Calculated properties

AsAt3 (#148) by LDA → theoretical band-gap energy 1.38 eV
CoCr12Ru3 (#202) by SevenNet-0 (machine-learned potential) → bulk modulus K 264 GPa
Cr2SnO5 (R-3m) by r²SCAN+U+rVV10 → density ρ 5.59 g/cc, energy above the convex hull of competing phases 288 meV per atom
rocksalt holmium monoselenide (#225) by r²SCAN → frequency-pressure slope of the highest phonon mode 4.0 cm-1/GPa, −d ln ω_max/d ln V 1.95, minimum mode Grüneisen parameter for frequencies at or above 50 cm-1 1.95, B 90 GPa
Ba2HgS3 (Pnma) by r²SCAN+rVV10 → mean onsite force constant of the barium atoms 69 N/m, mean onsite force constant of the mercury atoms 78 N/m, mean onsite force constant of the sulfur atoms 80 N/m
Au2Pt2Zn3 (#12) by r²SCAN → number of electrons in occupied 5d states per Pt atom 9.3, DOS-weighted average of E − EF over occupied Pt 5d states -3.19 eV, number of electrons in occupied 5d states per Au atom 9.8, DOS-weighted average of E − EF over occupied Au 5d states -4.94 eV, number of electrons in occupied 3d states per Zn atom 10, DOS-weighted average of E − EF over occupied Zn 3d states -7.49 eV
O6Sc3W (#2) by HSE06 → formation energy -3.08 eV/atom
Ag2Ba (#191) by r²SCAN (remark: without LO-TO splitting) → maximum zone-center phonon frequency (no LO-TO splitting) 126 cm⁻¹
As4CdGa4S (#160) by HSE06+D3 → magnetization M 0.00 μ_B/atom
MgZnS2 (P-4m2) by PBEsol → volume per atom 20.8 Å³ per atom
ZnTi(BO3)2 (P21/c), at 600 K by r²SCAN → median free path ℓ of the phonons that carry heat 2.8 nm, median velocity of the phonons responsible for heat conduction 3.3 km s⁻¹, median relaxation time τ of the heat carriers 0.92 ps
Au3Pt (#12), neutral interstitial hydrogen, 32 atoms per supercell by WC → average DOS within approximately ±0.4 eV of the Fermi level 0.284 states/eV per atom
AuBi2Ni (#164) by r²SCAN → mean Bader charge on nickel atoms -0.13 e, mean Bader charge on gold atoms -0.55 e, mean Bader charge on bismuth atoms 0.34 e
Cs2Mo3O12Th (#58) by r²SCAN → mh* along b 23 m_0, effective hole mass parallel to a 29 m_0
AcO6RhRu (#149) by r²SCAN → size of the spin moment per rhodium atom with spin-orbit interaction included 0.31 Bohr magnetons, size of the spin moment per ruthenium atom with spin-orbit interaction included 1.38 Bohr magnetons, total spin magnetic moment with spin-orbit coupling 2.00 μB per formula unit
AlN (F-43m), temperature: 300, grain: 20 by Boltzmann equation in PET-MAD, on a structure that the potential relaxed and DFT didn't → κC/(κP + κC) at 300 K (phonon BTE, ML potential) 0.64 %, 4ph share of the total scattering rate of heat-carrying phonons at 300 K (phonon BTE with an ML potential) 2.3 %, MFP below which phonons contribute 50% of κ_lat at 300 K (ML potential, BTE) 152.3 nm, phonon thermal conductivity along a at 300 K from the BTE with MLIP force constants 291.24 W/m·K, lattice contribution to the thermal conductivity along b at 300 K (Boltzmann transport, ML interatomic potential) 291.24 W/m·K, phonon thermal conductivity along the c axis at 300 K from the BTE with an ML potential 291.24 W/m·K [measured: AlN (phase not stated): thermal conductivity 180 W/(m K) (ceramic, sintered with 8% Y2O3, yttrium aluminate second phase); AlN (wurtzite, P63mc): thermal conductivity 2.5 W/(cm K) (single crystal, 300 K)]